With DFT (r2SCAN), we obtain for AlCu2GaSe4 [#7] a cell volume V (16 atoms) of 347.4 Å³ and a volume per atom of 21.71 Å³.

With DFT (r2SCAN), we obtain for AsGaIn5P5 [#25] a cell volume V of 302.6 Å³ and a number of formula units Z of 1.

Calculations on Z-phase TaCrN [P4/nmm] with optB88-vdW yield a cell volume V of 66.56 Å³ and a number of formula units Z of 2.

With DFT (PBEsol), we obtain for GeS6SnTi2 [#123] a cell volume V of 202.5 Å³ and a number of atoms in the cell of 10.

Calculations on GaSr3Zn2 [#15] with DFT (r2SCAN) yield a cell volume V (24 atoms) of 747.4 Å³.

With hybrid DFT (HSE06), we obtain for O5SbSrV [#2] a cell volume V of 259.8 Å³, a number of formula units Z of 2 and a volume per atom of 16.24 Å³.

With DFT (r2SCAN), we obtain for LaN2Zr [#227] a cell volume V (64 atoms) of 940.8 Å³.

Calculations on RbAlTe2 [I-42d] with HSE06+D3 yield a cell volume V of 554.2 Å³ and a number of atoms in the cell of 16.

Calculations on S2SeZn3 [#9] with DFT (r2SCAN) yield a cell volume V of 493.6 Å³ and a number of atoms in the cell of 24.

With hybrid DFT (HSE06), we obtain for C3Mg2 [#12] a cell volume V of 108.2 Å³, a number of atoms in the cell of 10 and a volume per atom of 10.82 Å³.

With DFT (r2SCAN), we obtain for AgZnZr2 [#123] a cell volume V of 76.30 Å³ and a number of formula units Z of 1.

With PW91, we obtain for AgI [#225] a cell volume V (Z = 4) of 232.0 Å³ and a volume per atom of 29.00 Å³.